Simulation summary

## Ba3NiO4 (R-3c, No. 167)
r2SCAN results
shear modulus of elasticity: 36 GPa
Young's modulus (Y): 94 GPa

## Rb2Ag2HfS4 (C222, No. 21)
HSE06 results
remark: doubtful: it includes the strain energy of another functional's geometry
E_form: -1.15 eV per atom

## 2H-WS2 (P63/mmc), O on S's site next to Ta on W's site
HSE06 results
binding energy of the complex for (O_{S}-Ta_{W})′ from O_{S}^× + Ta_{W}′ (positive = bound): 0.23 eV

## C15H15F2N3O4S (P-1, No. 2)
r²SCAN+rVV10 shifted to the HSE06 gap results
calculated excess of the optical onset over the energy gap: 0.03 eV
direct-transition absorption onset at α = 10 × 10⁴ cm⁻¹: 2.95 eV
α_direct at λ = 589 nm: 0.00 per μm
limiting efficiency of a 0.5-micrometre-thick solar cell based on the direct absorption spectrum: 4.7 %

## rhodium(III) sulfide (Rh2S3) (R-3c, No. 167), 600 K
r2SCAN results
phononic part of the thermal conductivity for heat flow along the crystallographic a axis: 12 W m-1 K-1
lattice thermal conductivity along [010]: 12 W m-1 K-1
lattice thermal conductivity κ_l in the c direction: 13 W m-1 K-1

## Mg3WN3 (Cmcm), at 300 K
r2SCAN results
single-grain lattice thermal conductivity κ_l (a axis, 100 nm grain): 6.1 W m-1 K-1
single-grain lattice thermal conductivity κ_l (b axis, 100 nm grain): 6.3 W m-1 K-1
intragrain lattice thermal conductivity along c for a grain size of 100 nm: 6.2 W m-1 K-1

## Na3BiZn2O6 (C2/m)
HSE06 results
calculated energy gap: 2.83 eV

## BaCr2As2 (I4/mmm, No. 139)
r2SCAN results
Ba 5d PDOS at E_F (states/eV/Ba atom): 0.16
Cr 3d PDOS at E_F (states/eV/Cr atom): 0.86
As 4s PDOS at E_F (states/eV/As atom): 0.023
As 4p PDOS at E_F (states/eV/As atom): 0.37

## calcium metaborate (CaB2O4) (Cccm, No. 66)
HISS+SOC results
CBM effective mass: 1.13 m_e

## SrAl2SiO3N2 (P212121, No. 19), (001) face, terminated by O over SrAlO
r2SCAN results
E − E_VBM of occupied surface states: 0.57 eV
unoccupied surface-state position below the conduction band edge: 0.76 eV
half the trace of the surface stress tensor (tensile positive): 0.3 N/m

## tolovkite (IrSbS), neutral S monovacancy (VS), S-rich conditions
r2SCAN results
formation energy E_f: 3.67 eV

## Li6CrI8 (I4/mmm, No. 139)
r²SCAN+U+rVV10 results
minimum chromium–iodine bond distance d_min: 2.80 Å
minimum lithium–iodine bond distance d_min: 2.95 Å

## Sr3Al2P4 (C2/c, No. 15)
MS-B86bl results
remark: doubtful: it includes the strain energy of another functional's geometry
E_form: -1.06 eV per atom

## Mg2AsN3 (Cmc21)
r2SCAN results
remark: signs depend on the cell's orientation
second-order nonlinear coefficient d31: -2.43 pm/V
second-order nonlinear coefficient d32: -1.76 pm/V
second-order nonlinear coefficient d33: 1.35 pm/V

## Ta7Ni (Im-3m, No. 229)
PET-OMat-S (machine-learned potential) results
E_form: 0.01 eV per atom

## GeFCl (P1, No. 1), neutral Cl monovacancy (VCl) (2-fold site), 36-atom supercell
rVV10 results
M_tot per cell: 1 Bohr magnetons
largest on-site spin moment: 0.117 Bohr magnetons

## Hf4GaBi (I422, No. 97)
r2SCAN results
E_form: -0.30 eV per atom

## Al2MoO6 (P42/mnm, No. 136), substitutional Nb impurity at the Mo site (NbMo)
r²SCAN with HSE06 band edges results
remark: further charges may be stable
ZPL position for electron capture by a center of charge 0: 1.79 eV
reorganization energy for electron capture by the q = 0 defect: 0.87 eV
⟨ħω⟩ (e⁻ capture, initial q = 0): 61 meV
Huang–Rhys factor S (lower bound, electron capture, q = 0): 14.3
classical energy barrier to non-radiative electron capture by the defect in charge state 0: 0.25 eV
PL peak position for radiative electron capture by the 0 charge state: 0.93 eV

## Nb2B3 (Cmcm, No. 63)
r2SCAN results
plasma frequency: 5.7 eV
rms Fermi velocity: 0.68 ×10⁶ m/s
density of states at the Fermi level for both spins: 0.27 per eV per atom
λ_e-ph: 0.41
electron-phonon coupling parameter for transport: 0.41
phonon energy ħω where cumulative λ_tr(ω) reaches λ_tr/2: 29 meV

## Ba4AuSn (C2/c, No. 15)
r2SCAN results
net spin moment μ_S from a spin-orbit calculation: 0.17 μB per formula unit

## CaH2P2O7 (C2/c), holes
r²SCAN + SOC results
remark: The holes are so heavy that they may hop rather than move in bands, which the calculation assumes
thermoelectric power (TEP) at 900 K with doping of 1e+18 per cubic centimetre: 854 uV/K
thermoelectric power (TEP) at 900 K with doping of 1e+19 per cubic centimetre: 656 uV/K
thermoelectric power (TEP) at 900 K with doping of 1e+20 per cubic centimetre: 457 uV/K
thermoelectric power (TEP) at 900 K with doping of 1e+21 per cubic centimetre: 259 uV/K

## amorphous Nb0.2857O0.7143, substitutional Hf impurity at the Nb site (HfNb)
HSE06 results
remark: this method missed its lab check; a learned potential made the glass
site-to-site standard deviation of the vertical transition level (0 → -1) relative to the valence band maximum: 0.29 eV

## Cu2Al2Te3Se (C2), Si on Al's site
HSE06 results
remark: further charges may be stable
(1+/1-) CTL above the VBM: 1.29 eV
(1+/1-) CTL below the CBM: 0.75 eV

## Ni4Si (I4/m, No. 87)
r2SCAN results
small-sphere absorption in water over the 400–700 nm range: 21 μm²/μm³
small-sphere absorption in water over the 700–1350 nm range: 4.1 μm²/μm³